{"formula": "In7Te10", "sg": "R32", "xc": "r2SCAN+rVV10", "volume of the conventional unit cell (hexagonal axes) [Å³]": 3705, "number of formula units Z": 6}
{"formula": "EuRhSn2", "sg": "No. 63", "xc": "r2SCAN", "volume of the conventional unit cell [Å³]": 371.7, "number of formula units Z": 4}